{"formula": "ilmenite-type zinc metasilicate", "xc": "PBEsol", "unit cell volume (hexagonal axes) [Å³]": 269.9, "number of atoms in the cell": 30, "volume per atom [Å³]": 8.997}
{"formula": "C3H9Br2ISe", "sg": "C2/c", "xc": "HSE06", "cell volume [Å³]": 2240, "number of atoms in the cell": 128}
{"formula": "IrBiSe", "sg": "P213", "xc": "PET-OMAD-S+D3(BJ) (machine-learned potential)", "conventional cell volume [Å³]": 241.5, "number of atoms in the cell": 12}
{"formula": "La2Rh3Ni", "sg": "R-3m", "xc": "PBEsol", "volume of the conventional unit cell (hexagonal axes) [Å³]": 315.0, "number of formula units Z": 3, "volume per atom [Å³]": 17.50}
{"formula": "CsKPbF6", "sg": "P3m1", "xc": "vdW-DF-C09", "volume of the conventional unit cell [Å³]": 152.4, "number of formula units Z": 1}
{"formula": "ThRhPd2", "sg": "Cmcm", "xc": "r2SCAN", "volume of the unit cell [Å³]": 575.0, "number of atoms in the cell": 32}
{"formula": "Ti3MoN4", "sg": "P-6m2", "xc": "PBEsol", "cell volume [Å³]": 76.43, "number of formula units Z": 1}
{"formula": "Nd4Os6O19", "sg": "I23", "xc": "r2SCAN", "unit-cell volume (Z = 2) [Å³]": 719.8, "volume per atom [Å³]": 12.41}